## Rb2MoS4 (rubidium tetrathiomolybdate) in Pnma
r2SCAN+rVV10 results
mean Bader atomic volume of rubidium: 27.5 Å^3
mean Bader atomic volume of molybdenum: 14.5 Å^3
mean Bader atomic volume of sulfur: 34.3 Å^3

## PbHf4Ge in I422
MACE-MPA-0 (machine-learned potential) results
formation energy from the elements: -0.23 eV atom⁻¹

## MgO (magnesia) in Fm-3m, oxygen-site nitrogen
PBE0 results
(1+/3+) charge transition level above the VBM: 0.66 eV
(0/1+) charge transition level above the VBM: 1.45 eV
(1−/0) charge transition level above the VBM: 2.84 eV

## SnHf2Sb3 in P-4m2, +1.5% (100) biaxial strain
DFT-HSE06 results
softest optical mode frequency at q = 0 (negative if unstable): 57.49 cm-1